[r2SCAN] Ta₅B₆ (Cmmm): states at the Fermi level per eV per atom of its element (Ta 5d) = 0.41, states at the Fermi level per eV per atom of its element (B 2p) = 0.062
[r2SCAN] Ga₄BP₅ (R3m), at 6 gigapascals: hole mass (harmonic mean over directions) = 0.243 m_e
[r2SCAN] Ta₂Pt₉Cu (P4/mmm): states at the Fermi level per eV per atom of its element (Ta 5d) = 0.22, states at the Fermi level per eV per atom of its element (Pt 5d) = 0.42, states at the Fermi level per eV per atom of its element (Cu 3d) = 0.40
[r2SCAN+rVV10] C14H13CoNO7 (P-1): bulk modulus = 20 GPa
[r2SCAN] HfMnFe4 (F-43m): absorption of a small sphere in water (400 to 700 nm) = 14 μm²/μm³, absorption of a small sphere in water (700 to 1350 nm) = 4.2 μm²/μm³
[PET-MAD-S 1.6+D3(BJ) (machine-learned potential)] HfSn₂S₅Se (Cm), -3% [001] uniaxial strain: lowest optical phonon at the zone centre (negative if imaginary) = 43.93 cm⁻¹
[HSE06+D3] C10H4O2Se4 (P-1): volume = 14.7 Å³/atom
[HSE06] Y₂Mo₃O₁₂ (Pba2), (001) surface plane, top layer O, then Mo and 2 O, from the bulk band edges: surface electron affinity = 4.79 eV
[r2SCAN] Ca₂CdTeO₆ (P2₁/c): bulk over shear modulus = 2.32, longitudinal sound speed = 6.24 km/s, transverse sound speed = 3.26 km/s, mean sound speed = 3.65 km/s, Debye temperature = 465 K, minimum lattice thermal conductivity = 1.3 W/(m K)
[r2SCAN+U] SrLaCrSnO6 (Pc): Curie temperature = 5.7 K, mean field temperature = 7.7 K, Curie Weiss temperature = 7.7 K, magnon bandwidth = 2.5 meV, spin wave stiffness = 5.6 meV Å², exchange stiffness = 0.05 pJ/m
[r2SCAN] La₂Pd₄GeSi₃ (P4̄m2): permittivity at 633 nm (ε1) = -3.5, permittivity at 633 nm (ε2) = 11
[r2SCAN+rVV10 with HSE06 band edges] TaP(001)/CaMoO₄(001) Schottky contact (remark: this method failed a lab check: a barrier's change between two metals on one substrate): electron barrier = 0.39 eV, hole barrier = 4.43 eV
[r2SCAN] Pb₃Zn₃(TeO₆)(PO₄)₂ (P321) (remark: signs depend on the cell's orientation): piezoelectric strain coefficient (d11) = 7.4 pC/N, piezoelectric strain coefficient (d14) = 10.5 pC/N
[r2SCAN] Y₂Zn₆Sn₃ (P6̄2m): reflectance (450 nm) = 66 %, reflectance (550 nm) = 64 %, reflectance (633 nm) = 63 %, reflectance (650 nm) = 63 %
[r2SCAN+rVV10] Ba₂YInTe₅ (Cmc2₁): rms displacement along one axis at 0 K (Ba) = 0.043 Å, rms displacement along one axis at 0 K (Y) = 0.043 Å, rms displacement along one axis at 0 K (In) = 0.044 Å, rms displacement along one axis at 0 K (Te) = 0.042 Å
[r2SCAN] Fe₄RuAl₅ (P4/mmm): formation energy = -0.32 eV/atom
[r2SCAN] Cs2LiPO4 (Cmc21): static dielectric constant = 7.4
[r2SCAN] Zr3PdGa3 (C2/m): plasma frequency = 2.71 eV, rms Fermi velocity = 3.05 ×10⁵ m/s, resistivity times mean free path = 22.6 ×10⁻¹⁶ Ω m², lowest plasma frequency = 2.27 eV, highest plasma frequency = 2.95 eV, resistivity times mean free path along best axis = 19.6 ×10⁻¹⁶ Ω m²
[r2SCAN+rVV10] AgAl₅Te₈ (P4̄2m): bulk over shear modulus = 1.96, longitudinal sound speed = 3.49 km/s, transverse sound speed = 1.92 km/s, mean sound speed = 2.14 km/s, Debye temperature = 203 K, minimum lattice thermal conductivity = 0.41 W/(m K)
[PBEsol+DMFT] MgV₂O₆ (C2/m), -1.6% (010) biaxial strain: largest lasting moment of a d shell in the paramagnet = 0.021 μB, largest instantaneous moment of a d shell = 1.462 μB
[r2SCAN] Sr₃Rh₄Sn₄ (I4̄3m): field gradient Vzz (Sr) = -13.0 ×10²¹ V/m², field gradient's asymmetry (Sr) = 0.00, quadrupole coupling size (Sr) = 96.1 MHz, highest NQR line (Sr) = 16.0 MHz, field gradient Vzz (Rh) = -1.83 ×10²¹ V/m², field gradient's asymmetry (Rh) = 0.00
[Tersoff (force field)] SiGe (P6̄m2), [0001]–[112̄0] shear strain: +2.4%: lowest optical phonon at the zone centre (negative if imaginary) = 84.19 cm⁻¹
[HSE06] non-crystalline O₇₅W₂₅, Re substitutional on W, mean of the individual site values (remark: this method missed its lab check; a learned potential made the glass): vertical level above valence band (charge 0 to +1) = 1.27 eV, vertical level below conduction band (charge 0 to +1) = 2.49 eV, vertical level above valence band (charge -1 to 0) = 2.48 eV, vertical level below conduction band (charge -1 to 0) = 1.28 eV
[LDA] ZrTeFI (R3m): computed smallest direct gap = 0.434 eV
[r2SCAN] WAl₁₂ (Im3̄), Rh substitutional on W, 1 of 4 replaced: lattice constant a = 7.522 Å, mean distance from the doped site to its 12 nearest neighbours = 2.715 Å, change in volume per atom = -0.660 %
[r2SCAN+rVV10] Ba₃Sn₂As₄ (P2₁/c): elastic constant (C44) = 34.9 GPa, elastic constant (C55) = 33.1 GPa, elastic constant (C66) = 24.6 GPa, elastic constant (C15) = -12.4 GPa, elastic constant (C25) = 11.4 GPa, elastic constant (C35) = -1.2 GPa
[HSE06] orpiment (As2S3) (P21/c): computed band gap = 3.13 eV; vs lab value: band gap 2.5 eV (monoclinic)
[r2SCAN+rVV10] Fr2MnSe2 (Ibam): energy above hull = 0.0 meV/atom, density = 5.90 g/cm³, formation energy with spin-orbit coupling = -1.261 eV/atom
[PET-OMat-S (machine-learned potential)] Ti₂V₂C₃ (R3m), +1% (0001) biaxial strain: volume = 10.8 Å³/atom
[HSE06 with independent particles] Cs₂CrO₄ (Pnma): Abbe number on HSE06's bands = 24.4, electronic permittivity by independent particles on HSE06's bands = 3.29, absorption coefficient at 193 nm on HSE06's bands = 43.85 per μm
[r2SCAN+U shifted to the HSE06 gap] Na₂FeF₆ (I4/mmm): refractive index at long wavelengths = 1.63, electronic permittivity = 2.67, refractive index at 589 nm = 1.75, birefringence at long wavelengths = 0.132, birefringence at 589 nm = 0.204, onset of direct absorption at 1 per μm = 1.97 eV
[HSE06] hafnon (HfSiO₄), Al substitutional on Si next to a N substitutional on O (remark: shallow levels aren't counted): lowest stable charge = -2 e